{"formula": "SnIn2", "sg": "#166", "xc": "r²SCAN", "unscreened plasma frequency [eV]": 8.11, "RMS Fermi velocity [×10⁵ m/s]": 13.3, "ρ0λ product [×10⁻¹⁶ Ω m²]": 10.6, "ħω_p,min [eV]": 7.19, "max. plasma freq. [eV]": 8.53, "figure of merit ρλ along the optimal transport axis [×10⁻¹⁶ Ω m²]": 9.88}
{"formula": "Al7Cu2YCa2", "sg": "#166", "xc": "r²SCAN", "unscreened plasma frequency [eV]": 4.10, "RMS Fermi velocity [×10⁵ m/s]": 5.78, "ρ0λ product [×10⁻¹⁶ Ω m²]": 17.9, "ħω_p,min [eV]": 3.16, "max. plasma freq. [eV]": 4.50, "figure of merit ρλ along the optimal transport axis [×10⁻¹⁶ Ω m²]": 14.9}
{"formula": "NbSc5N6", "sg": "#12", "xc": "r²SCAN", "unscreened plasma frequency [eV]": 4.73, "RMS Fermi velocity [×10⁵ m/s]": 6.55, "ρ0λ product [×10⁻¹⁶ Ω m²]": 14.8, "ħω_p,min [eV]": 4.58, "max. plasma freq. [eV]": 4.85, "figure of merit ρλ along the optimal transport axis [×10⁻¹⁶ Ω m²]": 14.1}
{"formula": "Y8As3PS4", "sg": "#166", "xc": "r²SCAN", "unscreened plasma frequency [eV]": 4.60, "RMS Fermi velocity [×10⁵ m/s]": 7.86, "ρ0λ product [×10⁻¹⁶ Ω m²]": 19.0, "ħω_p,min [eV]": 4.53, "max. plasma freq. [eV]": 4.74, "figure of merit ρλ along the optimal transport axis [×10⁻¹⁶ Ω m²]": 18.1}